Crystal	Symmetry	Theory	Total (electronic + ionic) dielectric constant
Sn2SeI2	P-3m1	r2SCAN+rVV10	85.5